r²SCAN predicts that Rb2BeSiO4 (Fddd) has an electrons per atom (filled shells, Rb 4p) of 5.9, a band centre from the valence band top (filled shells, Rb 4p) of -9.16 eV, an electrons per atom (filled shells, Si 3p) of 0.9, a band centre from the valence band top (filled shells, Si 3p) of -3.61 eV, an electrons per atom (filled shells, O 2p) of 5.1 and a band centre from the valence band top (filled shells, O 2p) of -2.05 eV.

r²SCAN predicts that Mg5Ge3 (I4/mcm) has an electrons per atom (filled shells, Ge 4s) of 1.7, a band centre from the Fermi level (filled shells, Ge 4s) of -8.57 eV, an electrons per atom (filled shells, Ge 4p) of 4.1 and a band centre from the Fermi level (filled shells, Ge 4p) of -2.83 eV.

r²SCAN gives Ag5Se2S (Imm2) an electrons per atom (filled shells, Ag 4d) of 9.8, a band centre from the Fermi level (filled shells, Ag 4d) of -3.71 eV, an electrons per atom (filled shells, Se 4p) of 4.8, a band centre from the Fermi level (filled shells, Se 4p) of -2.92 eV, an electrons per atom (filled shells, S 3p) of 4.9 and a band centre from the Fermi level (filled shells, S 3p) of -3.09 eV.

r²SCAN gives RhIr2Pt (R3m) an electrons per atom (filled shells, Rh 4d) of 8.2, a band centre from the Fermi level (filled shells, Rh 4d) of -3.04 eV, an electrons per atom (filled shells, Ir 5d) of 7.8, a band centre from the Fermi level (filled shells, Ir 5d) of -3.97 eV, an electrons per atom (filled shells, Pt 5d) of 8.9 and a band centre from the Fermi level (filled shells, Pt 5d) of -3.90 eV.

r²SCAN gives ZrTi2Pd4As4 (Pm) an electrons per atom (filled shells, Zr 4d) of 3.0, a band centre from the Fermi level (filled shells, Zr 4d) of -3.02 eV, an electrons per atom (filled shells, Ti 3d) of 2.9, a band centre from the Fermi level (filled shells, Ti 3d) of -2.17 eV, an electrons per atom (filled shells, Pd 4d) of 9.2 and a band centre from the Fermi level (filled shells, Pd 4d) of -3.77 eV.

r²SCAN predicts that actinium dihydride (AcH2) (Fm-3m) has an electrons per atom (filled shells, Ac 6d) of 2.0, a band centre from the Fermi level (filled shells, Ac 6d) of -2.97 eV, an electrons per atom (filled shells, Ac 5f) of 0.3, a band centre from the Fermi level (filled shells, Ac 5f) of -3.36 eV, an electrons per atom (filled shells, H 1s) of 1.1 and a band centre from the Fermi level (filled shells, H 1s) of -4.34 eV.

r²SCAN gives LaY5Al3 (P-62m) an electrons per atom (filled shells, Al 3p) of 2.5 and a band centre from the Fermi level (filled shells, Al 3p) of -1.47 eV.

r²SCAN gives Pd5AlGe (P4/mmm) an electrons per atom (filled shells, Ge 4p) of 2.7 and a band centre from the Fermi level (filled shells, Ge 4p) of -3.79 eV.

r²SCAN predicts that Zr3AuAl3Si2 (P-62m) has an electrons per atom (filled shells, Zr 4d) of 3.3, a band centre from the Fermi level (filled shells, Zr 4d) of -2.34 eV, an electrons per atom (filled shells, Au 5d) of 9.5, a band centre from the Fermi level (filled shells, Au 5d) of -6.57 eV, an electrons per atom (filled shells, Al 3p) of 2.3 and a band centre from the Fermi level (filled shells, Al 3p) of -4.04 eV.

r²SCAN predicts that K3ScIn2O6 (C2/m) has an electrons per atom (filled shells, In 5p) of 0.7, a band centre from the valence band top (filled shells, In 5p) of -2.37 eV, an electrons per atom (filled shells, O 2p) of 5.1 and a band centre from the valence band top (filled shells, O 2p) of -1.32 eV.

r²SCAN gives LiAuSe (Fddd) an electrons per atom (filled shells, Au 5d) of 9.6, a band centre from the valence band top (filled shells, Au 5d) of -3.06 eV, an electrons per atom (filled shells, Se 4p) of 4.9 and a band centre from the valence band top (filled shells, Se 4p) of -2.74 eV.

r2SCAN+rVV10 predicts that Ba2GaBiO (P21/m) has an electrons per atom (filled shells, Ba 5p) of 5.9, a band centre from the valence band top (filled shells, Ba 5p) of -13.74 eV, an electrons per atom (filled shells, Ga 4s) of 1.4, a band centre from the valence band top (filled shells, Ga 4s) of -5.27 eV, an electrons per atom (filled shells, Ga 4p) of 1.8 and a band centre from the valence band top (filled shells, Ga 4p) of -2.46 eV.

r²SCAN gives Ru4PdAl5 (P4/mmm) an electrons per atom (filled shells, Ru 4d) of 7.6, a band centre from the Fermi level (filled shells, Ru 4d) of -2.15 eV, an electrons per atom (filled shells, Pd 4d) of 9.3, a band centre from the Fermi level (filled shells, Pd 4d) of -3.91 eV, an electrons per atom (filled shells, Al 3p) of 2.0 and a band centre from the Fermi level (filled shells, Al 3p) of -3.84 eV.

r2SCAN+rVV10 gives Tl2OsCl4F2 (C2/m) an electrons per atom (filled shells, Cl 3p) of 5.3, a band centre from the valence band top (filled shells, Cl 3p) of -3.41 eV, an electrons per atom (filled shells, F 2p) of 5.5 and a band centre from the valence band top (filled shells, F 2p) of -5.25 eV.

r2SCAN+rVV10 predicts that AlGeS (R-3m) has an electrons per atom (filled shells, Al 3p) of 1.6, an electrons per atom (filled shells, Ge 4s) of 1.2, a band centre from the valence band top (filled shells, Ge 4s) of -9.36 eV, an electrons per atom (filled shells, Ge 4p) of 2.9, a band centre from the valence band top (filled shells, Ge 4p) of -3.61 eV and an electrons per atom (filled shells, S 3p) of 4.7.

r²SCAN predicts that MgFeRh4Zn2 (P4/mmm) has an electrons per atom (filled shells, Fe 3d) of 6.4, a band centre from the Fermi level (filled shells, Fe 3d) of -3.72 eV, an electrons per atom (filled shells, Rh 4d) of 8.7, a band centre from the Fermi level (filled shells, Rh 4d) of -2.21 eV, an electrons per atom (filled shells, Zn 3d) of 10 and a band centre from the Fermi level (filled shells, Zn 3d) of -6.78 eV.

r²SCAN predicts that ScPdCuGa (F-43m) has an electrons per atom (filled shells, Ga 4s) of 1.2, a band centre from the Fermi level (filled shells, Ga 4s) of -6.93 eV, an electrons per atom (filled shells, Ga 4p) of 2.7 and a band centre from the Fermi level (filled shells, Ga 4p) of -3.01 eV.

r2SCAN+U gives NiCoRhO4 (P4122) an electrons per atom (filled shells, O 2p) of 5.0 and a band centre from the Fermi level (filled shells, O 2p) of -4.19 eV.

r²SCAN predicts that La5Y5Sc2 (C2/m) has an electrons per atom (filled shells, Sc 3d) of 1.6 and a band centre from the Fermi level (filled shells, Sc 3d) of -0.72 eV.

r²SCAN predicts that Cs3AmF8 (I4/mmm) has an electrons per atom (filled shells, F 2p) of 5.5 and a band centre from the valence band top (filled shells, F 2p) of -1.90 eV.

r²SCAN predicts that Ir6CuGa5 (Cmmm) has an electrons per atom (filled shells, Ga 4p) of 2.2 and a band centre from the Fermi level (filled shells, Ga 4p) of -5.21 eV.

r²SCAN gives Er2Fe12P7 (Pm) an electrons per atom (filled shells, Er 5d) of 2.5, an electrons per atom (filled shells, Fe 3d) of 6.8, a band centre from the Fermi level (filled shells, Fe 3d) of -2.79 eV, an electrons per atom (filled shells, P 3p) of 3.9 and a band centre from the Fermi level (filled shells, P 3p) of -5.29 eV.

r2SCAN+U gives Na2FeReO6 (R-3) an electrons per atom (filled shells, Fe 3d) of 5.6, a band centre from the valence band top (filled shells, Fe 3d) of -5.54 eV, an electrons per atom (filled shells, Re 5d) of 3.8, a band centre from the valence band top (filled shells, Re 5d) of -5.07 eV, an electrons per atom (filled shells, O 2p) of 5.0 and a band centre from the valence band top (filled shells, O 2p) of -2.43 eV.

r2SCAN+U predicts that La3PuO6 (R-3) has an electrons per atom (filled shells, Pu 5f) of 5.2, a band centre from the valence band top (filled shells, Pu 5f) of -0.90 eV, an electrons per atom (filled shells, O 2p) of 4.8 and a band centre from the valence band top (filled shells, O 2p) of -4.19 eV.